First-principles data

In₂VF₆ [C2/m] (AFM, alternating (110) planes) was studied in DFT-r2SCAN (remark: doubtful: it includes the strain energy of another functional's geometry), where its energy relative to the ferromagnetic start equals -42.24 meV per V atom.
α-TbB₃O₆ was studied in DFT-r2SCAN, where its mean Bader basin volume (Tb) equals 13.3 Å³, its mean Bader basin volume (B) equals 1.3 Å³ and its mean Bader basin volume (O) equals 13.1 Å³.